When Ba3ZrNb4O15 (P4bm) is calculated with r²SCAN, the theoretical non-polar reference's band gap is 2.20 eV.
We ran r²SCAN on ScAl3N4 (Cm) and found that its theoretical non-polar reference's band gap is 2.17 eV.
We ran r²SCAN on WSrON2 (Pca21, no. 29) and found that its theoretical non-polar reference's band gap is 0.43 eV.